Q: What does DFT (PBEsol) give for Zr4Al2CN (P-3m1)?
A: The unit-cell volume (8 atoms) is 132.4 Å³ and the volume per atom is 16.55 Å³.